DFT results

- Pt₄Ta (space group I4/m, tetragonal): HSE06 unit cell volume 154.7 Å³, number of formula units Z 2
- Ta2NiIrPt2Zn2 (space group C222): LDA unit cell volume (16 atoms) 225.3 Å³, volume per atom 14.08 Å³
- NbNiP (space group Pnma, orthorhombic): r2SCAN unit cell volume 154.3 Å³, number of atoms in the cell 12
- InAl4P3Sb2 (space group R3m): PBEsol unit cell volume (hexagonal axes) 740.7 Å³, number of atoms in the cell 30
- elpasolite CrF₆KRb₂: MACE-MPA-0 (machine-learned potential) unit cell volume (Z = 4) 742.0 Å³
- thiospinel Co₂S₄Zn: MACE-MPA-0 (machine-learned potential) unit cell volume (Z = 8) 898.3 Å³, volume per atom 16.04 Å³
- Ni3InTe2 (space group I4/mmm): r2SCAN unit cell volume 234.1 Å³, number of atoms in the cell 12
- AlLiS₄Sn (space group I4̄, tetragonal): r2SCAN unit cell volume 327.4 Å³, number of atoms in the cell 14, volume per atom 23.38 Å³
- SrGeTeO6 (space group P312): MACE-MPA-0 (machine-learned potential) unit cell volume 126.7 Å³, number of atoms in the cell 9
- RbTlTe (space group R3m): r2SCAN unit cell volume (hexagonal axes, 9 atoms) 395.6 Å³
- C8H4BrN2OTl (space group P21/c): r2SCAN+rVV10 unit cell volume (Z = 4) 873.1 Å³
- cerussite (CO₃Pb) (space group Pnma, orthorhombic): PBE unit cell volume 281.9 Å³, number of formula units Z 4
- FeTa₃ (space group P4/mmm, tetragonal): PBEsol unit cell volume 63.14 Å³, number of atoms in the cell 4
- Si3Sb4 (space group Fd-3m): MACE-MPA-0 (machine-learned potential) unit cell volume 1496 Å³, number of formula units Z 8
- CoLaP₃ (space group C2/m, monoclinic): MACE-MPA-0 (machine-learned potential) unit cell volume (Z = 4) 422.1 Å³
- CaFeH₆Sr (space group F4̄3m, cubic): PBE unit cell volume (36 atoms) 380.2 Å³, volume per atom 10.56 Å³